When PdAu2F5 (C2/m) is calculated with SevenNet-l3i5 (machine-learned potential) (remark: doubtful: it relaxed to a cell whose proportions differ from the given one's by over 8%), the formation energy per atom is -0.95 eV/atom.
When La3In (I4/mmm) is calculated with r²SCAN, the density of states at the Fermi level is 1.29 per eV per atom.
When BaGa2As2 (P21/c) is calculated with HSE, the ion-clamped dielectric constant is 11.1, the refraction index is 3.34, the double refraction is 0.430, the R (below Eg) is 0.290 and the αe is 23.5 Å³ per formula unit.
We ran HSE on a magnesium atom occupying an aluminum lattice site in La3ZnAlS7 (P6_3, No. 173) and found that its (−1/+1) transition level above the valence band is 0.56 eV and its (−1/+1) transition level below the conduction band is 2.75 eV.
We ran r2SCAN+U and PBEsol+U on Co2GeO4 (R-3m) and found that its frequency of the strongest IR mode is 648 1/cm, its absolute infrared intensity of the most intense band is 1321 km/mol, its sum of infrared (IR) band intensities is 4184 km/mol and its highest polar LO phonon frequency is 743 1/cm.
When LiZn2InSe4 (I-42m) is calculated with derived from AFQMC on cohesion (with the RPA's size correction), the correlation component E_coh^corr of the cohesive energy is 1.17 eV/atom.
We ran DD-RSH-CAM on Sc vacancy in ScAlCO (P63mc) and found that its (−3/−2) triple acceptor level above the valence band is 1.20 eV and its (−3/−2) triple acceptor level below the conduction band is 1.29 eV.
We ran r²SCAN on Mn3Pd4Al (I4/mmm) and found that its magnetisation μ0M is 0.45 T and its spin polarization at the Fermi level is 29 %.
When CuAl3PN5 (P-421m) is calculated with r²SCAN, the shear modulus G is 124 GPa and the Young modulus is 312 GPa.
We ran r2SCAN+D3(BJ)-ATM on Nb11Ta (Cmmm, No. 65) and found that its near-Fermi-level density of states (DOS, window half-width ≈ 0.4 eV) is 1.358 states/eV per atom.
When La4SnBiO (Cmcm, No. 63) is calculated with r2SCAN+rVV10, the spin contribution to the total magnetic moment with SOC is 1.92 μB per formula unit.
We ran r2SCAN+rVV10 shifted to the HSE06 gap on C12H10Cl2CuN2O5 (P-1, No. 2) and found that its zero-frequency electronic refractive index is 1.84, its ion-clamped dielectric constant is 3.37, its n(589 nm) is 1.90, its zero-frequency electronic birefringence Δn(0) is 0.441, its refractive-index anisotropy at 589 nm is 0.507 and its V-number is 18.